Computed values

| Compound | Method | Calculated E_gap [eV] |
|---|---|---|
| Heusler InNi2Sc | DFT-r2SCAN | 0.00 |